{"formula": "CrMnRuSn intermetallic", "sg": "F-43m, cubic", "xc": "r²SCAN+SOC", "orbital moment per Cr atom (M ∥ a) [Bohr magnetons]": -0.008, "orbital moment per Mn atom (M ∥ a) [Bohr magnetons]": 0.014}
{"formula": "cesium lithium antimonide (Cs2LiSb)", "sg": "F-43m, cubic", "xc": "GW (G0W0 from HSE06)", "calculated smallest direct gap [eV]": 1.889}
{"formula": "PtCu2Al intermetallic", "sg": "P4/mmm, tetragonal", "xc": "PET-OMAD-S (machine-learned potential)", "remark": "without LO-TO splitting", "highest optical phonon frequency at Γ [cm⁻¹]": 278}
{"formula": "Co5Ag3 intermetallic", "sg": "Pmm2, orthorhombic", "xc": "r²SCAN", "remark": "doubtful", "density of states within about 0.2 eV of the Fermi energy [states/eV per atom]": 0.693}
{"formula": "yttrium mercury selenide (Y5HgSe4)", "sg": "I4/m, tetragonal", "xc": "r²SCAN+rVV10", "CIELAB lightness L*": 71, "a* coordinate in CIELAB color space": 2, "b* value": 8, "chroma C*": 8}
{"formula": "Ba3Fe2TiO8", "sg": "Ama2", "xc": "r²SCAN+U", "electron DOS mass m_de [m0]": 1.5, "effective density of states in the conduction band at 300 K [cm^-3]": 4.5e+19, "splitting between the lowest CB and the next like-spin CB [eV]": 0.00, "hole eff. mass [m0]": 5.1, "hole density-of-states effective mass [m0]": 8.7, "N_v at 300 K [cm^-3]": 6.4e+20}
{"formula": "lanthanum nickel iron sulfide (La3NiFeS7)", "sg": "P63, hexagonal", "xc": "r²SCAN", "electron DOS mass m_de [m0]": 11, "effective density of states in the conduction band at 300 K [cm^-3]": 9.4e+20, "splitting between the lowest CB and the next like-spin CB [eV]": 0.00, "hole eff. mass [m0]": 2.7, "hole density-of-states effective mass [m0]": 4.2, "N_v at 300 K [cm^-3]": 2.2e+20}
{"formula": "sodium gallium vanadium oxide (Na3GaV2O4)", "sg": "R-3m, rhombohedral", "xc": "r²SCAN", "photon-energy span of the optically clear window above the lowest-lying plasmon mode [eV]": 0.00, "chroma C*": 9, "L*": 80, "red–green coordinate a*": 2, "color coordinate b*": 9, "lowest principal plasma energy [eV]": 0.16}
{"formula": "lithium barium cadmium arsenide (Li2Ba3Cd2As4)", "sg": "P-3m1, trigonal", "xc": "r²SCAN+rVV10", "basal-plane hole effective mass [m0]": 0.44, "c-axis hole mass m_h,c [m0]": 0.71}
{"formula": "Au4 Ge1 P10", "sg": "R3m, rhombohedral", "case": "neutral P-on-Au antisite (P_{Au}) (4-fold site), 30-atom supercell", "xc": "TM", "density of states within about 0.4 eV of the Fermi energy [states/eV per atom]": 0.261}
{"formula": "B4P2BiSb", "sg": "P-4m2", "xc": "PBEsol+D3", "enthalpy of formation [eV per atom]": 0.19}
{"formula": "lanthanum scandium aluminum oxide (La2ScAlO6)", "sg": "I4/m, tetragonal", "xc": "r²SCAN", "lattice mismatch strain on Si(001) (best symmetry-preserving match) [%]": 1.4, "area of the smallest cell lattice-matched to silicon (001) to within 2% [Å²]": 30, "in-plane strain for the best simple symmetry-conserving match to the silicon (001) substrate [%]": 1.4, "strain ε at the optimal simple lattice match with Si(001) [%]": 1.4}